Within Stillinger-Weber (force field), Zn3S2Se in P3m1 is found to have a volume of the unit cell of 249.8 Å³ and a number of atoms in the cell of 12.
AgIn4 in C2/m was studied in HSE06, where its volume of the unit cell equals 242.9 Å³, its number of formula units Z equals 2 and its volume per atom equals 24.29 Å³.
Within rSCAN, Li2ZnSi in F-43m is found to have a cell volume V of 217.3 Å³, a number of formula units Z of 4 and a volume per atom of 13.58 Å³.
Within MACE-MPA-0 (machine-learned potential), Ba2SnSi2O8 in P4bm is found to have a volume of the conventional unit cell (Z = 2) of 407.3 Å³.